Computed values

1. TiTaNbCo (space group F-43m): HSE06 (remark: doubtful: a missing or small moment may come from starting with too little spin, or none) elastic constant C44 48.22 GPa
2. ZrTa5Mo6 (space group Immm), (001) surface, 20.4 Å film: BLYP density of states within about 0.2 eV of the Fermi level 0.842 states/eV per atom
3. In4GaAsSb4 (space group No. 160), pressurized to 3 GPa: r2SCAN volume 31 Å³ per atom
4. C2H3Cd2N3O5S (space group No. 15): r²SCAN+rVV10 shifted to the HSE06 gap refractive index at long wavelengths 1.72, electronic permittivity 2.94, refractive index at 589 nm 1.74, birefringence at long wavelengths 0.107, birefringence at 589 nm 0.114, Abbe number 50
5. Ca2PdGe (space group No. 38): PET-MAD-S 1.6 (machine-learned potential) shear modulus (Hill average) 20.81 GPa, Young's modulus (Hill average) 54.57 GPa, Poisson's ratio (Hill average) 0.311, longitudinal speed of sound in a polycrystal 4.201 km/s, transverse speed of sound in a polycrystal 2.200 km/s, elastic Debye temperature 250.5 K
6. CaNiPuS3 (space group No. 63): r2SCAN plasma frequency 0.84 eV, rms Fermi velocity 0.90 ×10⁵ m/s, resistivity times mean free path 71.4 ×10⁻¹⁶ Ω m², lowest plasma frequency 0.35 eV, highest plasma frequency 1.14 eV, resistivity times mean free path along best axis 37.6 ×10⁻¹⁶ Ω m²
7. Ag3TeF7 (space group No. 36): r2SCAN field gradient Vzz (Te) -31.1 ×10²¹ V/m², field gradient's asymmetry (Te) 0.13
8. TlSr2Nb3O10 (space group No. 123): r2SCAN electron mass (in the ab plane) 0.30 m_e